{"compound": "C24H34N4O6", "space_group": "No. 2", "method": "r2SCAN+rVV10", "splitting of the top two valence bands [eV]": 0.02}
{"compound": "Au3K2RbSb2", "space_group": "No. 166", "method": "r2SCAN+rVV10", "splitting of the top two valence bands [eV]": 0.00}
{"compound": "C24H34O14", "space_group": "No. 2", "method": "r2SCAN+rVV10", "splitting of the top two valence bands [eV]": 0.01}
{"compound": "CsHoSiS4", "space_group": "P212121", "method": "r2SCAN+rVV10", "splitting of the top two valence bands [eV]": 0.00}
{"compound": "C16H14F3N5O", "space_group": "No. 4", "method": "r2SCAN+rVV10", "splitting of the top two valence bands [eV]": 0.00}
{"compound": "Ca4AsPO", "space_group": "No. 107", "method": "r²SCAN", "splitting of the top two valence bands [eV]": 0.00}
{"compound": "scheelite VSmO4", "method": "r²SCAN", "splitting of the top two valence bands [eV]": 0.00}
{"compound": "CsTl3Br8", "space_group": "P-3m1", "method": "r2SCAN+rVV10", "splitting of the top two valence bands [eV]": 0.07}
{"compound": "Na2LiN3H6", "space_group": "No. 84", "method": "r²SCAN", "splitting of the top two valence bands [eV]": 0.00}
{"compound": "C18H34Ge4S2", "space_group": "No. 2", "method": "r2SCAN+rVV10", "splitting of the top two valence bands [eV]": 0.93}
{"compound": "C22H30NiS4", "space_group": "No. 2", "method": "r2SCAN+rVV10", "splitting of the top two valence bands [eV]": 0.50}
{"compound": "AgNaSe", "space_group": "No. 129", "method": "r²SCAN", "splitting of the top two valence bands [eV]": 0.00}
{"compound": "AcTc2O8I", "space_group": "P-3m1", "method": "r²SCAN", "splitting of the top two valence bands [eV]": 0.00}
{"compound": "AlGeS", "space_group": "R-3m", "method": "r2SCAN+rVV10", "splitting of the top two valence bands [eV]": 0.00}
{"compound": "Ba2IBrF2", "space_group": "No. 99", "method": "r2SCAN+rVV10", "splitting of the top two valence bands [eV]": 0.00}
{"compound": "AgBiSeF2", "space_group": "Cmcm", "method": "r²SCAN", "splitting of the top two valence bands [eV]": 0.55}
{"compound": "Nb3TiLaBa4O15", "space_group": "No. 156", "method": "r²SCAN", "splitting of the top two valence bands [eV]": 0.00}
{"compound": "AlScO3", "space_group": "No. 11", "method": "r²SCAN", "splitting of the top two valence bands [eV]": 0.00}
{"compound": "Rb5Fr3H8", "space_group": "No. 166", "method": "r2SCAN+rVV10", "splitting of the top two valence bands [eV]": 0.15}
{"compound": "BiHfSbO6", "space_group": "P-31c", "method": "r²SCAN", "splitting of the top two valence bands [eV]": 1.07}
{"compound": "BaCaZnF6", "space_group": "Imma", "method": "r²SCAN", "splitting of the top two valence bands [eV]": 0.29}
{"compound": "ThSrRb2Se4", "space_group": "No. 10", "method": "r2SCAN+rVV10", "splitting of the top two valence bands [eV]": 0.05}
{"compound": "Ca5O6H2", "space_group": "No. 164", "method": "r2SCAN+rVV10", "splitting of the top two valence bands [eV]": 0.00}
{"compound": "Ca2K2CsCl7", "space_group": "No. 139", "method": "r2SCAN+rVV10", "splitting of the top two valence bands [eV]": 0.00}